DFT results

Formula  Symmetry  System  Method  Result
Al4Pd2RhLa  #166  -  r2SCAN  density of states within about 0.4 eV of the Fermi energy 0.446 states/eV per atom
IrWNbO9  #143  -  HSE06  density of states within about 0.4 eV of the Fermi energy 0.240 states/eV per atom
Hf5Co2Au  I4/mcm  Ga substituting for Au, 1 in 4  r2SCAN  density of states within about 0.4 eV of the Fermi energy 0.879 states/eV per atom
Y8P4TeSe3  #44  -  AM05  density of states within about 0.4 eV of the Fermi energy 0.365 states/eV per atom
MoTi2C2Si  #156  -  r2SCAN+rVV10  density of states within about 0.4 eV of the Fermi energy 0.389 states/eV per atom
BaSi2  #191  barium-site calcium, 1/12 substitution  WC  density of states within about 0.4 eV of the Fermi energy 0.541 states/eV per atom
Ni3PdPt2Fe2  #99  -  SOGGA  density of states within about 0.4 eV of the Fermi energy 0.981 states/eV per atom; spin polarisation of the electronic states near the Fermi level -56.62 %; maximum spin magnetic moment on a single atom 3.093 μ_B
VNbP  #157  vanadium-site molybdenum, 1/9 substitution  PBEsol  density of states within about 0.4 eV of the Fermi energy 0.555 states/eV per atom
SnCdGe2As4  #82  -  HSE03  density of states within about 0.4 eV of the Fermi energy 0.370 states/eV per atom
TiRhPdGa  I-4m2  Sn substituting for Ga, 1 in 8  rev-vdW-DF2  density of states within about 0.4 eV of the Fermi energy 0.615 states/eV per atom
Cu3RhCo2Zr3Si6  #22  -  r2SCAN  density of states within about 0.4 eV of the Fermi energy 0.582 states/eV per atom; E_mix (ref. ZrRhCuSi2 and ZrCoCuSi2, both I-4m2) 2.944 meV/atom
Zn2HfMg  #225  zinc-site gold, 1/16 substitution  PBEsol  density of states within about 0.4 eV of the Fermi energy 0.324 states/eV per atom